Calculated properties

orthorhombic CoIrNiW in Ama2 / HSE06 (remark: doubtful) / conventional cell volume (Z = 4) 205.8 Å³
tetragonal Pd$_5$TeY in P4/mmm / PBEsol / conventional cell volume 124.6 Å³ / number of atoms in the cell 7 / volume per atom 17.80 Å³
TeO2 in C2/c / r2SCAN+rVV10 / conventional cell volume 182.3 Å³ / number of formula units Z 4
rhombohedral Al$_4$La$_3$O$_{12}$Sr in R$\bar{3}$m / r2SCAN / conventional cell volume (hexagonal axes, Z = 3) 653.4 Å³
antiperovskite CCdNi$_3$ / PBE / conventional cell volume 57.95 Å³ / number of atoms in the cell 5
rhombohedral Al$_2$AsSb in R3m / PBE / conventional cell volume (hexagonal axes) 322.0 Å³ / number of atoms in the cell 12
orthorhombic F$_6$OSn$_4$ in P2$_1$2$_1$2$_1$ / r2SCAN / conventional cell volume (Z = 4) 859.9 Å³
orthorhombic AsBiSr$_3$ in Pmmn / HSE06 / conventional cell volume 364.8 Å³ / number of formula units Z 2 / volume per atom 36.48 Å³